{"formula": "Sb2TeSe2", "sg": "R3m, rhombohedral", "xc": "r²SCAN+rVV10", "conventional cell volume (hexagonal axes) [Å³]": 435.5, "number of atoms in the cell": 15}
{"formula": "TlFeF4", "sg": "P4/mmm, tetragonal", "xc": "r2SCAN", "conventional cell volume [Å³]": 95.88, "number of atoms in the cell": 6}